DFT results

Compound & Space group & Theory & Unit-cell volume [Å³] & Number of formula units Z & Volume per atom [Å³] \\
\hline
pseudobrookite-type MgTi2O5 & - & SevenNet-0 (machine-learned potential) & 374.3 & 4 & 11.70 \\
Heusler Ru2MnGa & Fm-3m & optB86b-vdW & 210.7 & 4 & 13.17 \\